Calculated properties

- RbCl (space group Pm-3m): r2SCAN+rVV10 conventional cell volume (2 atoms) 58.68 Å³